Computed values

We ran DFT (r2SCAN) on InZrS2 [No. 160] and found that its average partial charge on indium by Bader partitioning is 0.43 e, its average partial charge on zirconium by Bader partitioning is 2.04 e and its average partial charge on sulfur by Bader partitioning is -1.24 e.
We ran r2SCAN+U+rVV10 on FeHfBr6 [No. 15] and found that its average partial charge on iron by Bader partitioning is 1.25 e, its average partial charge on hafnium by Bader partitioning is 2.32 e and its average partial charge on bromine by Bader partitioning is -0.60 e.